DFT results

We ran r2SCAN+rVV10 on C₅H₈F₄N₂O (No. 15) and found that its unit cell volume is 676.3 Å³ and its number of formula units Z is 4.
We ran PBE on Cd2 Mg1 S2 Se2 Zn1 (No. 42) and found that its unit cell volume is 816.7 Å³ and its number of formula units Z is 4.
When K2MnZr2S6 (C2/m) is calculated with r2SCAN+rVV10, the unit cell volume is 535.9 Å³, the number of formula units Z is 2 and the volume per atom is 24.36 Å³.
We ran PBEsol on In1 Li1 O1 (No. 123) and found that its unit cell volume (Z = 1) is 39.67 Å³.